Calculated properties

Ba8RhPd2Pt (Cmmm) by r2SCAN => total DOS at the Fermi energy calculated with SOC 0.45 per eV per atom
Sc4AsTe4 (I4/m) by revTPSS => theoretical E_gap 0.00 eV
strontium dioxide (Pnma) by HSE06+BSE => lowest direct exciton binding energy 2.592 eV
Bi3 In4 S10 (P-1), Cl-for-S substitution, 2i site, fractional coordinates 0.38, 0.46, 0.67, growth regime where this defect forms most readily by r2SCAN with HSE06 band edges (remark: further charges may be stable) => formation energy in the +1 charge state with the Fermi level at the valence band maximum -0.70 eV, formation energy in the 0 charge state with the Fermi level at the valence band maximum 0.88 eV
thulium monoantimonide(1 1 1) slab (Fm-3m), terminated by half a layer of Tm, with Sb beneath by r2SCAN+rVV10 => direction-averaged surface stress (tensile positive) -0.8 N/m
Sr2FeZrO6 (P4/mmm) by r2SCAN+U => real permittivity ε′ at 633 nm 4.3, imaginary permittivity ε″ at 633 nm 1.8
S3 Se1 Sn4 Te4 (Cm) by HSE03 => theoretical E_gap 0.00 eV
Br10 Co1 Er6 (P-1) by r2SCAN+rVV10 => rms vibrational amplitude of erbium along a single axis at T = 0 K 0.036 Å, rms vibrational amplitude of cobalt along a single axis at T = 0 K 0.038 Å, rms vibrational amplitude of bromine along a single axis at T = 0 K 0.050 Å
Au5 La3 Zn6 (Immm) by r2SCAN => mean atomic volume 20.1 Å3/atom
As2 La4 Nd1 O6 P2 Ru4 (I4/mmm) by PBEsol => shear modulus 47 GPa, elastic modulus 120 GPa
silver gallium ditelluride (P-4m2) by r2SCAN+rVV10 => theoretical E_gap 0.09 eV; vs observed: AgGaTe2 (chalcopyrite, I-42d): band gap = 1.31 eV (300 K, direct)
magnesium orthogermanate(1 1 0) slab (Fd-3m), terminated by half a layer of MgO2, with MgGeO2 beneath, from the bulk band edges by r2SCAN => surface ionization potential (IP) 7.90 eV
Cl6 Cs1 Ru1 Sr1 (P312) by r2SCAN+rVV10 => distance to the convex hull 111 meV/atom, atomisation energy per atom 3.72 eV/atom, ρ 2.89 g/cm3
2H-tungsten(IV) sulfide, Fe-for-W substitution by r2SCAN+rVV10 with HSE06 band edges => unpaired electron count at charge +1 1, unpaired electron count at charge 0 2, unpaired electron count at charge -1 3, unpaired electron count at charge -2 4, unpaired electron count at charge -3 5
Br3 I1 Pt1 (C2/m) by r2SCAN+D3(BJ) (remark: doubtful) => static relative permittivity 12.8
bilayer TaNiTe2 by r2SCAN+rVV10 => kn 61.9 GPa/nm, interlayer sliding stiffness 16.8 GPa/nm, interlayer distance between facing atomic planes 2.70 Å